Calculations on SrBi2O4 (space group P4/mmm) with r2SCAN+rVV10 yield a unit cell volume (7 atoms) of 145.5 Å³.